Simulation summary

[diffusion Monte Carlo on cohesion (with LDA's fixed nodes, against r2SCAN+rVV10)] NH₄HCO₂ (Pc): DMC correction to the cohesive energy = -0.02 eV per atom
[diffusion Monte Carlo on cohesion (with LDA's fixed nodes, against r2SCAN)] Na₄P₂S₆ (C2/m): DMC correction to the cohesive energy = 0.00 eV per atom